Computed values

- TiSiC2 in P3m1: DFT (PBEsol) cell volume V (12 atoms) 138.9 Å³, volume per atom 11.57 Å³